Calculated properties

Within r²SCAN, KMnScS3 (space group Cmcm, No. 63) is found to have a centre of gravity of the occupied S 3p states with respect to the top of the valence band of -2.53 eV.
Ag2Te2Se5 (space group Ima2, No. 46) was studied in r²SCAN+rVV10, where its centre of gravity of the occupied Se 4p states with respect to the top of the valence band equals -2.57 eV.